| Formula | Symmetry | Method | Electron affinity EEA of the free-standing monolayer [eV] | Monolayer thickness between outermost atomic centers [Å] | Layer strain upon isolation from the bulk [%] | Bulk interlayer spacing [Å] | Shortest interlayer contact [Å] |
|---|---|---|---|---|---|---|---|
| CaZnAsI | R-3m | r2SCAN+rVV10 | 4.52 | 10.67 | 0.0 | 14.17 | 4.26 |